Simulation summary

TM run on Bi1 Cu1 O2 in #194 finished: average electron effective mass = 0.40 m0
r²SCAN run on Bi14 O36 Se5 in #5 finished: average electron effective mass = 0.94 m0
PBEsol+D3 run on CaMgSbI in R-3m, sheet, 1 layer finished: average electron effective mass = 0.24 m0
GGA-PBEsol run on H4 Pd1 Pt1 Rb4 in #65 finished: average electron effective mass = 0.32 m0
r²SCAN+rVV10 run on C23H24Cl2CoN5O2P in P1 finished: average electron effective mass = 22.00 m0
r²SCAN+rVV10 run on Br2 Ge1 I1 Rb1 in #11 finished: average electron effective mass = 0.46 m0
r²SCAN run on Ca1 Fe3 N3 in #11 finished: average electron effective mass = 4.50 m0
r²SCAN run on Bi1 Cs1 F6 Zn1 in #149 finished: average electron effective mass = 1.05 m0
r²SCAN+rVV10 run on Au1 Np1 Rb1 Te3 in #63 finished: average electron effective mass = 4.40 m0
r²SCAN+rVV10 run on Cd5 S4 Te1 in #156 finished: average electron effective mass = 0.16 m0
GGA-PBEsol run on Br5 Cl1 Cs2 Zr1 in #107 (remark: doubtful) finished: average electron effective mass = 1.45 m0
TASK run on N2 Sc1 Y1 in #59 (remark: doubtful) finished: average electron effective mass = 0.27 m0
r²SCAN+U run on Co1 F6 In1 Na1 in #163 finished: average electron effective mass = 0.63 m0
r²SCAN run on strontium orthotellurate (Sr3TeO6) in #2 finished: average electron effective mass = 0.54 m0
r²SCAN run on orthorhombic iron disulphide finished: average electron effective mass = 1.50 m0
r²SCAN+rVV10 run on Ba1 Br9 Cs3 Pb2 in #164 finished: average electron effective mass = 0.51 m0
r²SCAN run on Cu1 Pa1 S3 Tl1 in #63 finished: average electron effective mass = 6.00 m0
r²SCAN run on Cu2 Ge1 S2 Te1 in #44 finished: average electron effective mass = 0.26 m0
r²SCAN run on BaPdCm2O5 in #127 finished: average electron effective mass = 6.30 m0
HSE06 with spin–orbit coupling run on Ba2 Bi1 In1 O6 in #225 finished: average electron effective mass = 0.15 m0
r²SCAN+rVV10 run on CaPbSn2Cl8 in P-1 finished: average electron effective mass = 1.20 m0
r²SCAN+rVV10 run on Au2 Ba1 S3 Se1 Sn1 in #1 finished: average electron effective mass = 0.40 m0
r²SCAN run on Hf1 N4 Na2 Np1 in #10 finished: average electron effective mass = 3.70 m0
r²SCAN+rVV10 run on C12H8F2N2 in #14 finished: average electron effective mass = 6.90 m0
PBEsol+D3(BJ) run on Ga2 Se1 Te3 Zn1 in #5 finished: average electron effective mass = 0.15 m0
r²SCAN run on RbBF4 in Cmcm finished: average electron effective mass = 0.64 m0
r²SCAN+U run on As1 Ni2 O6 Sc1 in #146 finished: average electron effective mass = 1.80 m0
r²SCAN+rVV10 run on Au2 Na1 Rb1 Se2 in #38 finished: average electron effective mass = 0.40 m0
HSE run on As1 Cs1 Na2 Se4 in #121 finished: average electron effective mass = 0.76 m0
r²SCAN run on Cs1 O9 P3 Zn1 in #146 finished: average electron effective mass = 0.52 m0
r²SCAN run on Ge2 K2 Se5 in #14 finished: average electron effective mass = 0.45 m0
r²SCAN+U run on Ga1 O5 V2 in #15 finished: average electron effective mass = 2.40 m0